[HSE] HgCd3Se4 (space group P-43m), In on Cd's site: charge-state transition level (+1/0) referenced to the VBM = 1.07 eV, charge-state transition level (+1/0) under the CBM = 0.00 eV
[r²SCAN with HSE06 band edges] LiAsF6 (space group R-3), O on F's site: spectral width of the emission at room temperature (h⁺ capture, initial q = -1) = 0.92 eV
[r²SCAN] SrGe2F6 (space group C2/c): bulk modulus B_0 = 17 GPa
[r²SCAN+rVV10] Na3Ce2AcTe6 (space group C2/m): Ce spin moment magnitude (with SOC) = 1.04 Bohr magnetons
[r²SCAN+U+rVV10 shifted to the HSE06 gap] TlYCo2Cl8 (space group R-3): threshold energy for direct absorption of 1 per micrometer = 4.51 eV, computed absorption onset energy minus bandgap = 0.19 eV, threshold energy for direct absorption of 10 per micrometer = 5.56 eV, α at 589 nm (direct transitions only) = 0.00 per μm, ideal solar conversion efficiency of a 0.5 micron thick PV cell without phonon-assisted absorption = 0.0 %
[strained cells' stresses (r²SCAN)] HgZnGa4O8 (space group F-43m), temperature: 300, bands: hse06, carriers: electrons, doping: 19: longitudinal elastic modulus (AMSET input) = 266 GPa
[HSE] PdTl2Br6 (space group Fm-3m): bulk modulus B_0 = 14 GPa
[r²SCAN] Nb6CrRu (space group I4/mmm): principal EFG component V_zz at the Cr site = -4.07 ×10²¹ V/m², (V_xx − V_yy)/V_zz at the Cr site = 0.00, magnitude of the Cr quadrupole coupling constant = 14.8 MHz, highest NQR transition frequency for Cr = 7.39 MHz, principal EFG component V_zz at the Ru site = -2.31 ×10²¹ V/m², (V_xx − V_yy)/V_zz at the Ru site = 0.00